Computed values

CaYPdCu (Amm2, #38) by r²SCAN -> interband ε2 (0.5 eV) 48, interband ε2 (0.75 eV) 52, interband ε2 (1 eV) 35, interband ε2 (1.25 eV) 26, interband ε2 (1.5 eV) 18, interband ε2 (2 eV) 12
TaW₂S₆ (Cm, #8), +0.8% uniaxial strain along [010] by r2SCAN+D3(BJ) -> lattice constant a 12.26 Å, lattice constant b 3.255 Å, lattice constant c 9.612 Å, density 7.436 g/cm³, mean distance to the nearest neighbour 2.412 Å, shortest distance from Ta to its first shell of neighbours 2.440 Å